Within r2SCAN+rVV10, Th<sub>2</sub>HfTe<sub>6</sub> [P-31m] is found to have a volume of the unit cell of 332.8 Å³, a number of formula units Z of 1 and a volume per atom of 36.98 Å³. half-Heusler DyPdBi was studied in HSE06 (remark: not the ground state), where its unit cell volume (Z = 4) equals 298.5 Å³. Within rVV10, SnGeBi<sub>2</sub>Sb<sub>2</sub>S<sub>8</sub> [R3m] is found to have a cell volume (hexagonal axes) of 1062 Å³, a number of formula units Z of 3 and a volume per atom of 25.28 Å³. rock-salt SrTe was studied in PET-OMat-S (machine-learned potential), where its volume of the unit cell (Z = 4) equals 304.3 Å³ and its volume per atom equals 38.04 Å³. Within HISS, D019 V3Sn [P63/mmc] is found to have a cell volume of 120.5 Å³ and a number of atoms in the cell of 8. Within HSE06, monoclinic FeAsO<sub>4</sub> [P2<sub>1</sub>/c] is found to have a volume of the conventional unit cell (24 atoms) of 303.8 Å³. Within r2SCAN+rVV10, ThRu<sub>2</sub>Si<sub>2</sub> [I4/mmm] is found to have a unit cell volume (10 atoms) of 171.2 Å³. Nd2O2Te [P-3m1] was studied in PBEsol, where its cell volume equals 100.4 Å³ and its number of atoms in the cell equals 5.